Simulation summary

Q: What does r²SCAN give for tetragonal CaCdZn2F8 [I-4]?
A: The conventional cell volume (24 atoms) is 300.2 Å³.

Task: estimate the GGA-PBEsol result for cubic LiNbPtZn [F-43m].
Answer: conventional cell volume 227.9 Å³ and number of formula units Z 4

Task: estimate the HSE result for tetragonal RbMn2AsS [I4mm].
Answer: volume of the unit cell 254.0 Å³, number of atoms in the cell 10 and volume per atom 25.40 Å³

Q: What does r2SCAN+rVV10 give for YSiBr [P-3m1]?
A: The unit cell volume (Z = 2) is 147.2 Å³.

Q: What does GGA-PBEsol give for rhombohedral Hg6PAs3 [R-3m]?
A: The volume of the conventional unit cell (hexagonal axes) is 767.1 Å³ and the number of formula units Z is 3.

Q: What does PET-OMat-S (machine-learned potential) give for orthorhombic CeIrSb [Pnma]?
A: The unit cell volume (12 atoms) is 266.4 Å³.

Q: What does r²SCAN give for SrScGaGeO6 [P21/c]?
A: The unit cell volume is 520.8 Å³ and the number of formula units Z is 4.

Q: What does r²SCAN give for triclinic Li6Ge2O7 [P-1]?
A: The cell volume (Z = 1) is 131.1 Å³.

Task: estimate the r²SCAN result for cubic BaSrCaSeO6 [F-43m].
Answer: cell volume (Z = 4) 533.2 Å³

Q: What does MACE-MPA-0 (machine-learned potential) give for trigonal Ba2SrAl2SnS9 [P-3m1]?
A: The cell volume V (Z = 1) is 346.8 Å³.

Task: estimate the HSE result for tetragonal HfZr4 [I4/m].
Answer: conventional cell volume 233.1 Å³ and number of formula units Z 2

Task: estimate the r²SCAN result for Hf2PbB [P63/mmc].
Answer: volume of the unit cell 153.4 Å³ and number of formula units Z 2

Q: What does SevenNet-l3i5 (machine-learned potential) give for tetragonal Ca3Sc2Cr2As2O5 [I4/mmm]?
A: The unit cell volume (Z = 2) is 455.6 Å³.

Q: What does r²SCAN give for hexagonal MnPtGa?
A: The unit-cell volume is 90.36 Å³, the number of formula units Z is 2 and the volume per atom is 15.06 Å³.

Q: What does GGA-PBE give for Hf5C2N3 [R-3m]?
A: The unit cell volume (hexagonal axes, Z = 3) is 363.5 Å³ and the volume per atom is 12.12 Å³.

Q: What does r²SCAN give for monoclinic LiAuP2 [C2/m]?
A: The conventional cell volume (8 atoms) is 153.4 Å³.

Q: What does GGA-PBEsol give for tetragonal In3GaTe4 [I422]?
A: The cell volume is 471.1 Å³ and the number of formula units Z is 2.

Q: What does GGA-PBEsol give for monoclinic RhCu5 [P2/m]?
A: The cell volume V is 70.56 Å³ and the number of formula units Z is 1.

Task: estimate the LDA result for rhombohedral AuVF6 [R-3].
Answer: volume of the conventional unit cell (hexagonal axes, 24 atoms) 301.0 Å³

Task: estimate the r2SCAN+rVV10 result for cubic NaTaO3 [Pm-3m].
Answer: unit cell volume 61.05 Å³, number of formula units Z 1 and volume per atom 12.21 Å³

Task: estimate the r2SCAN+rVV10 result for triclinic ReSb5O12(SO4)4 [P1].
Answer: unit cell volume 461.3 Å³ and number of atoms in the cell 38

Q: What does SevenNet-l3i5 (machine-learned potential) give for rhombohedral BaTiO3 [R3m]?
A: The conventional cell volume (hexagonal axes) is 203.3 Å³ and the number of formula units Z is 3.

Task: estimate the SCAN result for Li2LaYS4 [I-4m2].
Answer: unit cell volume 357.2 Å³, number of atoms in the cell 16 and volume per atom 22.33 Å³

Task: estimate the GGA-PBE result for GeMoCS [P-6m2].
Answer: unit cell volume (8 atoms) 105.4 Å³ and volume per atom 13.17 Å³